Calculated properties

W₂MnRh₉ [P4/mmm, #123] by DFT-r2SCAN → closest W–Rh contact distance 2.62 Å, shortest Rh–Rh bond length 2.68 Å, closest Mn–Rh contact distance 2.71 Å
Cd₂SiS₄ [I4̄, #82], temperature: 600, bands: hse06, carriers: holes, doping: 19 by phonons at Γ and the response to a field (r2SCAN+rVV10) → static dielectric constant εs (AMSET input) 8.8, effective polar optical phonon energy ħω_po 31 meV
Li₂O [Fm3̄m, #225], O(1s) photoemission peak by DFT-HSE06 → core-level-to-VBM binding energy difference 526.46 eV
C4H10CaN2O10 [C2/c], electrons by r2SCAN with spin–orbit coupling (remark: The electrons are so heavy that they may hop rather than move in bands, which the calculation assumes) → S (600 K, doping 1e+18 cm⁻³) -755 uV/K, S (600 K, doping 1e+19 cm⁻³) -557 uV/K, S (600 K, doping 1e+20 cm⁻³) -358 uV/K, S (600 K, doping 1e+21 cm⁻³) -158 uV/K
YCu3Ge [P4mm] by DFT-PBEsol → second-order elastic constant C33 182.5 GPa, second-order elastic constant C44 57.57 GPa, direction-averaged ωp 5.517 eV, basal-plane Drude plasma energy ħω_p 5.237 eV, c-axis Drude plasma frequency 6.036 eV, orientationally averaged ρλ figure of merit 10.88 10⁻¹⁶ Ω m²
AgCuSF6 [P-1] by r2SCAN+rVV10 → formation energy -1.61 eV atom⁻¹
SrPd₂InSn [P4/nmm, #129] by DFT-r2SCAN → density of states at the Fermi energy 0.55 per eV per atom
inverse spinel CuFe₂O₄ [Imma, #74], calculated at 600 K by r2SCAN+U → phonon thermal conductivity (κph) 7.5 W m-1 K-1, isotopically pure lattice thermal conductivity 7.5 W m-1 K-1, phonon thermal conductivity for a grain size of 100 nm 5.1 W m-1 K-1, lattice thermal diffusivity 2.0 mm²/s, isochoric volumetric heat capacity 3.65 MJ/(m³ K), heat-capacity-weighted anharmonic linewidth-to-frequency ratio in percent 3.8